DFT results

At the r2SCAN level, Sr3Ca4Sn3N2 (Cmmm) shows a bare conduction-electron plasma energy E_p of 1.96 eV, a minimum unscreened plasma energy over polarizations of 0.52 eV, a lowest plasmon frequency of 7.44 eV, a total solar absorptance of an opaque surface of 62 %, a visible light transmission (VLT) through a 10 nm film of 40 % and a spectral width of the hyperbolic regime of 0.01 eV. According to r²SCAN+U and HSE06, GaGeMoO6 (P4_2nm) has a ν of the strongest IR band of 409 1/cm, an intensity of the strongest infrared line of 3441 km/mol, a ΣI_IR of 11594 km/mol and a max. polar LO freq. of 812 1/cm. According to r2SCAN, Al (Im-3m) (at 10 GPa) has a DOS near E_F (about ±0.2 eV) of 0.359 states/eV per atom and a mean magnitude of the group velocity on the Fermi surface of 16.41 10⁵ m/s. According to HSE06 + spin-orbit coupling, hole-type charge carriers in Au2P3 (C2/m) has a max. power factor/τ (Seebeck magnitude ≥ 100 μV/K, T = 600 K) of 21 ×10¹⁰ W/(m K² s). At the r²SCAN+rVV10 level, a film of F-43m gallium arsenide (110) on Pm-3m thallium chloride (110), lattice match 2 shows a work of separation (WoS) of 0.391 J/m2, a shortest nearest-neighbour distance across the interface of 2.37 Å and an interfacial dipole shift of 1.08 eV. According to r2SCAN, Ba5PdAu4 (P4/mmm) has an interband ε_2 at 3 eV of 4.3 and an interband ε_2 at 5 eV of 6.0. According to r2SCAN, V6MnGa (Amm2) has a D(E_F) of 0.92 per eV per atom. According to r²SCAN with HSE06 band edges, a selenium dopant on an antimony site in IrSb2 (P2_1/c) (site 4e at 0.16 0.64 0.32) (remark: further charges may be stable) has an E(+/−) - E_VBM of 0.59 eV and an E_CBM - E(+/−) of 0.17 eV. According to PBEsol, ZrNbSe4 (I-4m2) (remark: without LO-TO splitting) has a maximum zone-center phonon frequency (no LO-TO splitting) of 245 1/cm. At the r²SCAN+rVV10 with HSE06 band edges level, a neodymium dopant on a bismuth site in guanajuatite (Bi2Se3) (site 4c at 0.01 0.25 0.17) (remark: 4f levels left out) shows an E(2+/0) - E_VBM of 0.43 eV and an E_CBM - E(2+/0) of 1.10 eV. According to r2SCAN, Mn3B7O13Br (F-43c) (spins 120° order) has a net magnetization of 0.00 Bohr magnetons per atom. At the r2SCAN level, LaHfSn (P4/nmm) shows a Hf magnetic moment of 0.44 μ_B.